Simulation summary

crystal  space group  functional  intrinsic σ/τ along the a axis at 600 K [×10¹⁸ per Ω m s]  intrinsic σ/τ along the a axis at 900 K [×10¹⁸ per Ω m s]  σb/τ (undoped, 600 K) [×10¹⁸ per Ω m s]  σb/τ (undoped, 900 K) [×10¹⁸ per Ω m s]  σcc/τ at zero doping and T = 600 K [×10¹⁸ per Ω m s]  σcc/τ at zero doping and T = 900 K [×10¹⁸ per Ω m s]
Ag2GeS3  Imm2, no. 44  HSE06 + spin-orbit coupling  0.0040  0.098  0.0013  0.025  0.0016  0.034